rhombohedral ZnPtF6 (01-12)/cubic lutetium oxide (100) by r2SCAN+rVV10 -> work of separation 1.56 J/m², shortest distance across 1.82 Å, interface dipole 2.52 eV
tetragonal LaCeMn2Sb2O2 in P4mm by r2SCAN -> field gradient Vzz (La) 10.8 ×10²¹ V/m², field gradient's asymmetry (La) 0.12, quadrupole coupling size (La) 54.0 MHz, highest NQR line (La) 11.6 MHz, field gradient Vzz (Mn) 1.12 ×10²¹ V/m², field gradient's asymmetry (Mn) 0.12
tetragonal MgGa2SiN4 in I-42m, anion: N by HSE06 -> energy of hydrolysis to NH3 -1.29 eV per H₂O
orthorhombic Zr-Ni compound Zr3Ni5 in Cmcm by r2SCAN -> volume 14.8 Å³ per atom
SrNiAs2 in Cmcm by r2SCAN+rVV10 -> net magnetic moment 0.00 μB per atom
tetragonal Ta-Mo compound Ta5Mo3 in P4/mmm by vdW-DF3-opt1 -> density of states within about 0.2 eV of the Fermi level 0.861 states/eV per atom
triclinic strontium iron oxide (SrFe4O8) in P-1 by r2SCAN+U -> energy above hull 126 meV/atom, density 4.05 g/cm³
KSnIO6 in P312 by r2SCAN -> nearest neighbours (I–O) 1.89 Å, nearest neighbours (Sn–O) 2.07 Å, nearest neighbours (K–O) 2.76 Å
tetragonal Co-Ni-Pd compound Co4Ni4Pd in I4/mmm by r2SCAN -> net magnetic moment 1.19 μB per atom
hexagonal titanium copper antimonide (Ti5CuSb3) in P6_3/mcm, molybdenum at the titanium position (Mo_Ti) (8-fold site), 1 in 20 by r2SCAN -> density of states within about 0.4 eV of the Fermi level 0.659 states/eV per atom
hexagonal K2Be2PAs in P-6m2 by PET-OMat-S (machine-learned potential) -> lowest optical phonon at the zone centre (negative if imaginary) 68.49 cm⁻¹
rhombohedral copper magnesium oxide (Cu2MgO4) in R3m by r2SCAN -> elastic constant (C11) 264 GPa, elastic constant (C12) 137 GPa, elastic constant (C13) 117 GPa, elastic constant (C33) 260 GPa, elastic constant (C44) 47.7 GPa, elastic constant (C14) 19.5 GPa
trigonal barium lanthanum zinc silicide (BaLaZn2Si2) in P-3m1 by r2SCAN -> mean interband ε2 from 800 to 2500 nm 11
monoclinic Na2Tm2B2TeO10 in P2_1/c, at 600 K by r2SCAN -> lattice thermal conductivity 1.9 W/(m K), isotopically pure lattice thermal conductivity 1.9 W/(m K), lattice thermal conductivity in 100 nm grains 1.7 W/(m K), lattice thermal diffusivity 0.61 mm²/s, isochoric heat capacity 3.13 MJ/(m³ K), heat capacity weighted anharmonic linewidth percent of frequency 5.1
melt-quenched amorphous boron silicon oxynitride (B0.53Si0.47O0.694N0.694) by r2SCAN+rVV10 (remark: a learned potential made the glass) -> harmonic heat capacity (500 K) 1.09 J/(g K), harmonic heat capacity (600 K) 1.18 J/(g K)
Fm-3m Co(100) on R-3m B(01-12), fit 2 by r2SCAN+rVV10 with HSE06 band edges (remark: this method failed a lab check: a barrier's change between two metals on one substrate) -> electron barrier 1.20 eV, hole barrier 0.855 eV